Q: What does r²SCAN give for monoclinic FeTlO2 (P21, no. 4)?
A: The unit cell volume (24 atoms) is 449.5 Å³.

Q: What does r²SCAN+rVV10 give for monoclinic V2CoTe6 (C2/m, no. 12)?
A: The unit cell volume is 449.6 Å³ and the number of formula units Z is 2.

Task: estimate the r²SCAN+rVV10 result for monoclinic AgGdPbSe3 (P21/m, no. 11).
Answer: unit cell volume (Z = 2) 309.8 Å³

Q: What does r²SCAN give for monoclinic Ta24NiS49 (Cm, no. 8)?
A: The unit cell volume is 3092 Å³, the number of formula units Z is 2 and the volume per atom is 20.89 Å³.

Task: estimate the r²SCAN result for triclinic Cr6Ca10BO26 (P-1, no. 2).
Answer: unit cell volume (43 atoms) 564.6 Å³

Q: What does LDA give for cubic In4Sb3As (Pm-3m, no. 221)?
A: The unit cell volume is 206.6 Å³, the number of formula units Z is 1 and the volume per atom is 25.82 Å³.

Q: What does GGA-PBEsol give for tetragonal GaIn2Sc4N7 (I4mm, no. 107)?
A: The unit cell volume is 319.6 Å³ and the number of formula units Z is 2.

Task: estimate the MACE-MPA-0+D3(BJ) (machine-learned potential) result for InGa2SbAs2 (P3m1).
Answer: unit cell volume (Z = 1) 161.0 Å³ and volume per atom 26.84 Å³

Q: What does GGA-PBE give for rhombohedral Li9Si2 (R-3m, no. 166)?
A: The unit cell volume (hexagonal axes, Z = 3) is 502.6 Å³.

Q: What does r²SCAN give for monoclinic GaAlIn8P6Sb4 (C2, no. 5)?
A: The unit cell volume is 1123 Å³, the number of formula units Z is 2 and the volume per atom is 28.08 Å³.

Q: What does GGA-PBEsol give for cubic PtGe2 (Fm-3m, no. 225)?
A: The unit cell volume (12 atoms) is 215.9 Å³.

Task: estimate the RPBE result for tetragonal Ni2FeMn (P4/mmm, no. 123).
Answer: unit cell volume (4 atoms) 47.40 Å³

Q: What does HSE give for tetragonal AlBa3O5 (I4/mcm, no. 140)?
A: The unit cell volume is 606.1 Å³ and the number of formula units Z is 4.

Task: estimate the GGA-PBEsol result for RhNiCu2 (Fm-3m).
Answer: unit cell volume 189.1 Å³ and number of formula units Z 4

Q: What does PET-OMat-S (machine-learned potential) give for tetragonal Al8Cu4Zr (I4/mmm, no. 139)?
A: The unit cell volume (Z = 2) is 384.8 Å³.

Q: What does GGA-PBEsol give for tetragonal CuAl (P4/mmm, no. 123)?
A: The unit cell volume (Z = 1) is 25.94 Å³.

Task: estimate the r²SCAN+D3(BJ) result for monoclinic GeTe (P21, no. 4).
Answer: unit cell volume (Z = 2) 123.6 Å³

Task: estimate the PET-OMat-S (machine-learned potential) result for tetragonal Hf4AlN4 (I4/m, no. 87).
Answer: unit cell volume 225.1 Å³ and number of atoms in the cell 18

Task: estimate the r²SCAN result for hexagonal InTi4C2As (P-6m2, no. 187).
Answer: unit cell volume (Z = 1) 113.4 Å³

Q: What does PET-OMat-S (machine-learned potential) give for orthorhombic NiW4 (Fmmm, no. 69)?
A: The unit cell volume is 302.7 Å³ and the number of formula units Z is 4.

Task: estimate the r²SCAN+rVV10 result for tetragonal Ti3CTe (I4/mcm, no. 140).
Answer: unit cell volume 305.4 Å³, number of formula units Z 4 and volume per atom 15.27 Å³

Q: What does r²SCAN+rVV10 give for monoclinic BaAgCsBr4 (P21/m, no. 11)?
A: The unit cell volume (Z = 2) is 499.7 Å³.

Task: estimate the HSE06+D3 result for monoclinic C6Br4O6Ru2 (C2/m, no. 12).
Answer: unit cell volume (Z = 2) 731.3 Å³

Q: What does r²SCAN give for Na3LiCa4Tl4Sn4 (P-43m)?
A: The unit cell volume is 435.7 Å³ and the number of formula units Z is 1.

Task: estimate the EAM (force field) result for tetragonal Ni3Co3Fe2 (P4mm, no. 99).
Answer: unit cell volume 89.40 Å³ and number of formula units Z 1

Q: What does HSE give for orthorhombic MgTe2 (Pnnm, no. 58)?
A: The unit cell volume (6 atoms) is 180.9 Å³ and the volume per atom is 30.15 Å³.

Task: estimate the r²SCAN result for monoclinic Ba4SiGeTe8 (Pm, no. 6).
Answer: unit cell volume (14 atoms) 540.1 Å³

Task: estimate the PET-OMATPES (a learned potential that was trained on r²SCAN), at its own relaxed structure and not DFT's result for InP.
Answer: unit cell volume 206.0 Å³, number of formula units Z 4 and volume per atom 25.75 Å³

Task: estimate the r²SCAN+D3(BJ) result for Se (C2221) (remark: doubtful: it relaxed to a cell whose proportions differ from the given one's by over 8%).
Answer: unit cell volume 231.6 Å³, number of atoms in the cell 8 and volume per atom 28.95 Å³

Q: What does SevenNet-l3i5 (machine-learned potential) give for SrY2S3 (P-3m1)?
A: The unit cell volume (6 atoms) is 138.5 Å³.

Q: What does GGA-PBEsol give for C15 LaRh2?
A: The unit cell volume (Z = 8) is 435.3 Å³ and the volume per atom is 18.14 Å³.

Q: What does r²SCAN give for orthorhombic ZnSi2O5 (Cccm, no. 66)?
A: The unit cell volume (32 atoms) is 463.7 Å³.